{"compound": "K2NiP2", "space_group": "Cmcm, #63", "method": "r2SCAN", "rms displacement along one axis at 0 K (K) [Å]": 0.066, "rms displacement along one axis at 0 K (Ni) [Å]": 0.050, "rms displacement along one axis at 0 K (P) [Å]": 0.057}
{"compound": "Sr2MnGe2O7", "space_group": "P-421m", "method": "r²SCAN+U", "rms displacement along one axis at 0 K (Sr) [Å]": 0.045, "rms displacement along one axis at 0 K (Mn) [Å]": 0.046, "rms displacement along one axis at 0 K (Ge) [Å]": 0.038, "rms displacement along one axis at 0 K (O) [Å]": 0.065}